compound, space group, method, result
BaTiP2S8, "P-3, #147", r2SCAN, elastic tensor component C11 86.5 GPa; elastic tensor component C12 17.9 GPa; elastic tensor component C13 18.4 GPa; elastic tensor component C33 53.5 GPa; elastic tensor component C44 22.5 GPa; elastic tensor component C14 6.2 GPa
Sr2BiSbO6, C2/m, r2SCAN, elastic tensor component C11 227 GPa; elastic tensor component C12 66.1 GPa; elastic tensor component C13 105 GPa; elastic tensor component C22 212 GPa; elastic tensor component C23 110 GPa; elastic tensor component C33 222 GPa
Co3OF5, P-1, r2SCAN+U, elastic tensor component C24 -17.1 GPa; elastic tensor component C25 -2.8 GPa; elastic tensor component C26 -11.4 GPa; elastic tensor component C34 -13.0 GPa; elastic tensor component C35 -11.6 GPa; elastic tensor component C36 -5.0 GPa
MgZrRuSn, "F-43m, #216", r2SCAN, elastic tensor component C11 167 GPa; elastic tensor component C12 123 GPa; elastic tensor component C44 85.6 GPa
Tm2CdGe2, "P4/mbm, #127", r2SCAN, elastic tensor component C11 129 GPa; elastic tensor component C12 60.3 GPa; elastic tensor component C13 61.2 GPa; elastic tensor component C33 144 GPa; elastic tensor component C44 76.8 GPa; elastic tensor component C66 61.8 GPa
Au2ZrTe3, "C2/m, #12", r2SCAN+rVV10, elastic tensor component C11 100 GPa; elastic tensor component C12 33.4 GPa; elastic tensor component C13 26.0 GPa; elastic tensor component C22 85.7 GPa; elastic tensor component C23 35.7 GPa; elastic tensor component C33 76.0 GPa
Hf3PN6, "Cmc21, #36", r2SCAN, elastic tensor component C11 433 GPa; elastic tensor component C12 93.8 GPa; elastic tensor component C13 152 GPa; elastic tensor component C22 367 GPa; elastic tensor component C23 141 GPa; elastic tensor component C33 437 GPa
Ba2Pd6AgGe, "C2/m, #12", r2SCAN, elastic tensor component C46 -4.9 GPa
BaPd2Ga3, "Cmcm, #63", r2SCAN, elastic tensor component C44 40.2 GPa; elastic tensor component C55 25.2 GPa; elastic tensor component C66 37.3 GPa
Sc2N, "P63mc, #186", r2SCAN, elastic tensor component C11 248 GPa; elastic tensor component C12 68.1 GPa; elastic tensor component C13 29.4 GPa; elastic tensor component C33 200 GPa; elastic tensor component C44 22.7 GPa
Sr2Zn5Ge3, P4mm, r2SCAN, elastic tensor component C11 119 GPa; elastic tensor component C12 35.9 GPa; elastic tensor component C13 37.5 GPa; elastic tensor component C33 121 GPa; elastic tensor component C44 44.8 GPa; elastic tensor component C66 35.2 GPa
Ba2ZnSi2, "C2/m, #12", r2SCAN, elastic tensor component C44 33.0 GPa; elastic tensor component C55 25.8 GPa; elastic tensor component C66 22.1 GPa; elastic tensor component C15 -2.0 GPa; elastic tensor component C25 3.0 GPa; elastic tensor component C35 -10.9 GPa